DFT results

Zn₂SrP₂ (space group P-3m1) was studied in PET-OMAD-S (machine-learned potential), where its cell volume equals 99.39 Å³ and its number of formula units Z equals 1.

Within r2SCAN+rVV10, GaIn₃O₆ (space group Ia-3) is found to have a cell volume of 972.8 Å³, a number of formula units Z of 8 and a volume per atom of 12.16 Å³.

monoclinic InSe was studied in rev-vdW-DF2, where its cell volume equals 214.9 Å³ and its number of formula units Z equals 4.

Al3P2As (space group Imm2) was studied in DFT-PBEsol, where its cell volume (12 atoms) equals 255.0 Å³ and its volume per atom equals 21.25 Å³.

Within DFT-r2SCAN, InZn₂AgSe₄ (space group I-42m) is found to have a cell volume of 404.2 Å³ and a number of formula units Z of 2.

corundum-type Ta₂Mg₄O₉ was studied in DFT-HSE06, where its cell volume equals 322.6 Å³ and its number of atoms in the cell equals 30.

Within DFT (LDA), Pb2CdS2Se (space group P-3m1) is found to have a cell volume of 142.0 Å³, a number of formula units Z of 1 and a volume per atom of 23.67 Å³.

ZnCdHg2S3Se (space group Pmm2) was studied in DFT-r2SCAN, where its cell volume (8 atoms) equals 199.4 Å³.